silicon yttrium oxynitride glass (Si0.58Y0.42O0.952N0.559); a learned potential; density 3.918 g/cm³; number density 77.222 atoms/nm³; mean coordination of the cations 5.099
CaF4Mg [P4/nbm]; r²SCAN; density 3.17 g/cm³
ScIrO4 [P21/c]; r²SCAN; density 7.46 g/cm³; energy above competing phases 29 meV/atom; cohesive energy 5.81 eV/atom
Ti5VN3 [Cmmm]; r²SCAN; density 5.12 g/cm³
C4CuN4Pd [Cmcm]; r²SCAN+rVV10; density 2.84 g/cm³; energy above competing phases 457 meV/atom; cohesive energy 5.45 eV/atom
AsCuO5Sn [C2/c]; r²SCAN; density 5.30 g/cm³
silicon scandium aluminum oxynitride glass (Si0.79Sc0.13Al0.08O1.241N0.436); a learned potential; density 2.668 g/cm³; number density 76.598 atoms/nm³; mean coordination of the cations 4.182
FeSi-type CrGe; PBEsol; density 7.97 g/cm³; energy above competing phases 65 meV/atom; states at Fermi level 0.97 per eV per atom
Al3Ca3Pt2 [Cmcm]; r²SCAN; density 5.42 g/cm³; energy above competing phases 28 meV/atom; cohesive energy 4.39 eV/atom; states at Fermi level 0.45 per eV per atom
AlMgPd2 [Fm-3m]; r²SCAN; density 7.393 g/cm³; mean distance to the nearest neighbour 2.681 Å; lattice constant a 6.191 Å; mean distance from the Al site to its 8 nearest neighbours 2.681 Å
BaNd2O5Pd [P4/mbm]; r²SCAN+rVV10; density 7.60 g/cm³; energy above competing phases -47 meV/atom
Au2Y [I4/mmm]; r²SCAN; density 12.81 g/cm³; energy above competing phases -68 meV/atom; cohesive energy 4.56 eV/atom; states at Fermi level 0.35 per eV per atom
Sb2SiS5 [P-1]; r²SCAN+rVV10; density 3.14 g/cm³; energy above competing phases 53 meV/atom; cohesive energy 3.65 eV/atom
Be2N3P [Cmc21]; r²SCAN; density 3.23 g/cm³; energy above competing phases -164 meV/atom; cohesive energy 5.39 eV/atom
AlPSeZn [Pmm2]; r²SCAN; density 3.90 g/cm³; energy above competing phases 41 meV/atom; cohesive energy 3.50 eV/atom
Sn0.37In0.27Si0.22Ga0.14O1.79 glass; r²SCAN+rVV10 (remark: a learned potential made the glass); density 5.55 g/cm³